First-principles data

ZnCdF4 (space group Cmmm, no. 65) was studied in GGA-PBE, where its unit cell volume equals 169.4 Å³ and its number of atoms in the cell equals 12.
Within r²SCAN, Cu3S4 (space group Fd-3m, no. 227) is found to have a cell volume V of 917.8 Å³ and a number of formula units Z of 8.
Within GGA-PBEsol, InBF4 (space group I-42m, no. 121) is found to have a unit cell volume of 206.3 Å³ and a number of atoms in the cell of 12.
Within r²SCAN, Pd2Mg (space group Fd-3m, no. 227) is found to have a volume of the unit cell (24 atoms) of 404.9 Å³ and a volume per atom of 16.87 Å³.
SrCrP2O7 (space group P21/c) was studied in r2SCAN+U, where its cell volume V equals 566.3 Å³, its number of atoms in the cell equals 44 and its volume per atom equals 12.87 Å³.
Within CHGNet 0.3.0 (machine-learned potential), Sc2AsTe (space group R-3m, no. 166) is found to have a conventional cell volume (hexagonal axes, 12 atoms) of 278.5 Å³.
Au6Pd3Mn2 (space group C2/m, no. 12) was studied in r²SCAN, where its volume of the unit cell (22 atoms) equals 359.0 Å³.
Ti2PbSrO6 (space group P4/mmm, no. 123) was studied in RPBE, where its conventional cell volume (Z = 1) equals 126.8 Å³ and its volume per atom equals 12.68 Å³.
AlB2P3 (space group P3m1, no. 156) was studied in PET-MAD-S 1.6 (machine-learned potential), where its unit-cell volume (Z = 1) equals 85.61 Å³ and its volume per atom equals 14.27 Å³.
Within r2SCAN+rVV10, Rb2ScInCl6 (space group Fm-3m) is found to have a volume of the unit cell (Z = 4) of 1271 Å³.
Within r2SCAN+rVV10, laffittite (HgAgAsS3) is found to have a unit cell volume of 526.8 Å³ and a number of atoms in the cell of 24.
ScTe (space group P63/mmc, no. 194) was studied in PET-OMat-S (machine-learned potential), where its volume of the unit cell (Z = 4) equals 205.1 Å³.
SiO2 (space group Cc, no. 9) was studied in non-SCC DFTB (tight binding), where its cell volume equals 343.3 Å³ and its number of atoms in the cell equals 24.
Within GGA-PBEsol, AlAgTe2 (space group P3m1, no. 156) is found to have a unit cell volume of 104.5 Å³ and a number of atoms in the cell of 4.
Within r²SCAN, Ir3Sc2Si (space group P63/mmc, no. 194) is found to have a unit cell volume (Z = 2) of 190.2 Å³.
MoLu6Sb2 (space group P-62m, no. 189) was studied in r²SCAN, where its conventional cell volume (Z = 1) equals 232.7 Å³ and its volume per atom equals 25.86 Å³.
Within SevenNet-l3i5 (machine-learned potential), NpO (space group Fm-3m, no. 225) is found to have a unit-cell volume (Z = 4) of 114.8 Å³.
B2 CoFe was studied in GGA-PBEsol, where its unit cell volume (Z = 1) equals 22.18 Å³.
Ga2Ge2Te7 (space group C2/m) was studied in PET-OMAD-S (machine-learned potential), where its cell volume V (22 atoms) equals 822.2 Å³.
Cd2PdSr (space group Cmcm, no. 63) was studied in r²SCAN, where its unit cell volume (16 atoms) equals 385.3 Å³.
Li3LuAs2 (space group P-3m1) was studied in optB88-vdW, where its unit cell volume equals 102.5 Å³ and its number of formula units Z equals 1.
Mo3S2Te4 (space group P3m1) was studied in DFT-LDA, where its unit cell volume equals 193.6 Å³ and its number of formula units Z equals 1.
Ga2InY3La3Ge3 (space group C2, no. 5) was studied in MACE-MPA-0 (machine-learned potential), where its unit cell volume (24 atoms) equals 629.1 Å³.
Within PET-OMat-S+D3(BJ) (machine-learned potential), CsCl (space group Pm-3m, no. 221) is found to have a volume of the unit cell of 70.76 Å³ and a number of atoms in the cell of 2.